DFT results

When NbW2S3TeSe2 (space group Cm) is calculated with r²SCAN+D3(BJ), the unit cell volume is 371.8 Å³ and the number of atoms in the cell is 18. We ran r2SCAN meta-GGA on Cu7Al3 (space group C2/m, monoclinic) and found that its unit cell volume is 245.0 Å³ and its number of atoms in the cell is 20. We ran DFT (PBEsol) on ordered Hf0.5Ti0.5NiSi (space group Amm2, orthorhombic) and found that its unit cell volume (12 atoms) is 169.9 Å³ and its volume per atom is 14.16 Å³. We ran r2SCAN meta-GGA on Fe2MnSi (space group Fm-3m) and found that its unit cell volume (16 atoms) is 172.8 Å³. When SrSbO3 (space group P21/c, monoclinic) is calculated with r2SCAN meta-GGA, the unit cell volume is 286.2 Å³ and the number of formula units Z is 4. We ran MACE-MPA-0 (machine-learned potential) on ZrGeSi2N4O2 (space group P1, triclinic) and found that its unit cell volume is 143.4 Å³, its number of formula units Z is 1 and its volume per atom is 14.34 Å³. We ran EAM (force field) on AgAl3 (space group I4/mmm, tetragonal) and found that its unit cell volume (8 atoms) is 133.7 Å³. We ran r2SCAN meta-GGA on CsTbCdSe3 (space group Cmcm, orthorhombic) and found that its unit cell volume (24 atoms) is 772.3 Å³. We ran r²SCAN+rVV10 on GaSe (space group P-6m2) and found that its unit cell volume is 196.7 Å³, its number of formula units Z is 4 and its volume per atom is 24.59 Å³. When ScSbSeTe2 (space group Imm2, orthorhombic) is calculated with DFT (PBEsol), the unit cell volume is 538.1 Å³, the number of formula units Z is 4 and the volume per atom is 26.90 Å³. We ran SCAN+rVV10 on CaIrPtO6 (space group P312) and found that its unit cell volume (9 atoms) is 115.1 Å³. We ran rSCAN on InC (space group Fm-3m) and found that its unit cell volume is 109.1 Å³ and its number of formula units Z is 4. When HgGaO2 (space group Cmmm) is calculated with SevenNet-l3i5 (machine-learned potential), the unit cell volume (16 atoms) is 296.2 Å³. We ran PET-MAD-S 1.6 (machine-learned potential) on Tl3OAt (space group P63/mmc, hexagonal) and found that its unit cell volume (Z = 2) is 313.7 Å³. When titania (TiO2) (space group P3121, trigonal) is calculated with PBEsol+U, the unit cell volume (9 atoms) is 179.8 Å³. When Zn3InSnSe2 (space group R-3m) is calculated with DFT (PBEsol), the unit cell volume (hexagonal axes) is 417.5 Å³, the number of formula units Z is 3 and the volume per atom is 19.88 Å³. When wadeite (K2ZrSi3O9) is calculated with r2SCAN meta-GGA, the unit cell volume (30 atoms) is 425.7 Å³. When La2Rh2Al (space group Immm) is calculated with r2SCAN meta-GGA, the unit cell volume is 223.0 Å³ and the number of atoms in the cell is 10. When Os2GeSi2 (space group Pbcn, orthorhombic) is calculated with r2SCAN meta-GGA, the unit cell volume is 578.8 Å³ and the number of atoms in the cell is 40. We ran r²SCANh on kyawthuite (bismuth antimonate) and found that its unit cell volume (24 atoms) is 312.2 Å³ and its volume per atom is 13.01 Å³. When Cs2CrH5 (space group P4/mmm, tetragonal) is calculated with r²SCAN+rVV10, the unit cell volume (Z = 1) is 162.8 Å³. When ordered Ga0.5Al0.5P (space group R3m, rhombohedral) is calculated with PBE+D3(BJ), the unit cell volume (hexagonal axes, 12 atoms) is 246.5 Å³ and the volume per atom is 20.54 Å³. When Rb4Pt3S5 (space group Fmmm, orthorhombic) is calculated with r2SCAN meta-GGA, the unit cell volume (96 atoms) is 2571 Å³. We ran r2SCAN meta-GGA on Sc6Ga2C (space group Fm-3m) and found that its unit cell volume is 697.0 Å³ and its number of formula units Z is 4. When RhIrS3 (space group R-3, rhombohedral) is calculated with r²SCAN+rVV10, the unit cell volume (hexagonal axes) is 486.9 Å³ and the number of atoms in the cell is 30. We ran DFT (PBEsol) on ordered LiMg0.5Hg0.5As (space group P-4m2, tetragonal) and found that its unit cell volume is 119.7 Å³ and its number of atoms in the cell is 6. We ran MACE-MPA-0 (machine-learned potential) on half-Heusler ZrCoSb (space group F-43m, cubic) and found that its unit cell volume (Z = 4) is 225.6 Å³ and its volume per atom is 18.80 Å³. When YFe2GeP (space group I4mm, tetragonal) is calculated with r2SCAN meta-GGA, the unit cell volume is 156.2 Å³, the number of atoms in the cell is 10 and the volume per atom is 15.62 Å³. We ran r2SCAN meta-GGA on Ba2Cu3O4I2 (space group I4/mmm, tetragonal) and found that its unit cell volume (Z = 2) is 497.2 Å³ and its volume per atom is 22.60 Å³. We ran MS-B86bl on zinc-blende beryllia and found that its unit cell volume is 56.25 Å³, its number of atoms in the cell is 8 and its volume per atom is 7.032 Å³. We ran r²SCAN+rVV10 on Sr2SBr2 (space group R-3m, rhombohedral) and found that its unit cell volume (hexagonal axes) is 488.4 Å³ and its number of formula units Z is 3. We ran AM05 on GaAlSb2 (space group P-4m2, tetragonal) and found that its unit cell volume is 117.8 Å³ and its number of formula units Z is 1.